DFT results

compound & symmetry & system & method & remark & result \\
\hline
RbKPb2Bi2 intermetallic & Imm2 & - & r2SCAN+rVV10 & - & electrons per atom (filled shells, Rb 4p) 6.0; band centre from the Fermi level (filled shells, Rb 4p) -12.42 eV; electrons per atom (filled shells, K 3p) 6.0; band centre from the Fermi level (filled shells, K 3p) -15.35 eV; electrons per atom (filled shells, Pb 6s) 1.8; band centre from the Fermi level (filled shells, Pb 6s) -8.17 eV \\
Ca2MgAu4Ga3 & P-4m2 & - & PBEsol & - & volume 20.4 Å³ per atom \\
copper tantalum oxide (Cu3Ta7O19) & P63/m & Ta 4f7/2 core-level photoemission & HSE06 & - & binding energy from the valence band top 24.64 eV \\
CdxZn1−xSe (x = 0.114) & F-43m & random mixed crystal & r2SCAN+rVV10 & - & mixing energy 5.6 meV/atom; interaction parameter 0.110 eV per shared site; density 5.40 g/cm³; volume above Vegard's law -0.1 % \\
Ge5Si11 & P1 & electrons & HSE06 + spin-orbit coupling & - & Seebeck coefficient at 900 K (doping 1e+18 per cm³) -608 μV/K; Seebeck coefficient at 900 K (doping 1e+19 per cm³) -443 μV/K; Seebeck coefficient at 900 K (doping 1e+20 per cm³) -251 μV/K; Seebeck coefficient at 900 K (doping 1e+21 per cm³) -94 μV/K \\
hafnium platinum silicide (HfPt5Si) & P4/mmm & - & r2SCAN & - & colour CIELAB (L*) 80; colour CIELAB (a*) 4; colour CIELAB (b*) -3; colour CIELAB (C*) 5 \\
stannite Ag2CdSnS4 & - & tin-on-cadmium antisite defect (Sn_Cd), optimal growth conditions for forming the defect & r2SCAN+rVV10 with HSE06 band edges & further charges may be stable & formation energy with Fermi level at valence band top (charge +2) -0.26 eV; formation energy with Fermi level at valence band top (charge +1) 0.37 eV; formation energy with Fermi level at valence band top (charge 0) 0.99 eV \\
rhodium molybdenum oxide (Rh2MoO6) & P42/mnm & - & HSE06 & - & formation energy -1.32 eV per atom \\
hafnium titanium carbide (Hf3TiC4) & Pm-3m & - & r2SCAN with the coupling to phonons & - & Sommerfeld coefficient γ in r2SCAN 2.63 mJ/(mol K²) \\
Mn3Fe intermetallic & P4/mmm & - & r2SCAN & - & nearest neighbours (Mn–Fe) 2.62 Å; nearest neighbours (Mn–Mn) 2.62 Å \\
C18H10Cl4N2 & P-1 & - & r2SCAN+rVV10 & - & formation energy -0.02 eV per atom \\
Ba2Zn2O2TeSe & P3m1 & - & HSE06 + spin-orbit coupling & - & undoped Seebeck coefficient (900 K) -268 μV/K \\
LiGaOS & Pmc21 & - & r2SCAN shifted to the HSE06 gap & - & refractive index at 589 nm (along a) 2.11; refractive index at 589 nm (along b) 1.99; refractive index at 589 nm (along c) 1.96 \\
thallium zirconium bromide (Tl3ZrBr6) & P21/c & - & r2SCAN+rVV10 & - & energy above hull 59 meV/atom; cohesive energy 3.36 eV/atom; density 5.91 g/cm³; formation energy with spin-orbit coupling -1.115 eV/atom \\
rubidium manganese titanium chloride (RbMnTiCl6) & C2/c & - & r2SCAN+U+rVV10 & - & nearest neighbours (Ti–Cl) 2.43 Å; nearest neighbours (Mn–Cl) 2.51 Å; nearest neighbours (Rb–Cl) 3.23 Å \\
RbCaAsO4 & Cmcm & - & r2SCAN & - & electron density of states mass 0.46 m_e; effective density of conduction states at 300 K 7.9e+18 per cm³; distance to the next conduction band 1.68 eV; hole mass 3.2 m_e; hole density of states mass 10 m_e; effective density of valence states at 300 K 8.2e+20 per cm³ \\
rhombohedral NaLuS2 (0001)/rhombohedral NaHF2 (01-12) junction & - & - & r2SCAN+rVV10 with HSE06 band edges & - & valence offset (film less substrate) 5.67 eV; conduction offset (film less substrate) -0.495 eV \\
Ti4SbN4 & I4/mmm & - & r2SCAN, for the best-conducting or the mean polarisation & above a zero of ε1 at 3.21 eV that is too damped to count & energy of the lowest plasmon for the best-conducting or the mean polarisation 13.47 eV \\
cubic NiAl (110)/tetragonal BaSrTi2O6 (100) [perovskite (110)] interface & - & - & r2SCAN+rVV10 & - & shortest distance across 1.80 Å; interface dipole 1.02 eV \\
potassium manganese vanadium oxide (K2MnV2O7) & P-421m & - & r2SCAN+U & - & hole mass (along c) 4.9 m_e \\
cesium silver manganese selenide (CsAgMnSe2) & I-4m2 & - & r2SCAN+rVV10 & - & energy above hull 11 meV/atom; cohesive energy 3.50 eV/atom; density 5.57 g/cm³ \\
Y4CrOS6 & Pmn21 & - & r2SCAN & - & density 4.39 g/cm³ \\
magnesium iridium oxide (MgIrO4) & Pnc2 & - & r2SCAN & - & magnetic moment 0.00 μB per atom \\
Ag3Au2In & C2/c & - & r2SCAN & - & absorption of a small sphere in water (400 to 700 nm) 24 μm²/μm³; absorption of a small sphere in water (700 to 1350 nm) 2.3 μm²/μm³ \\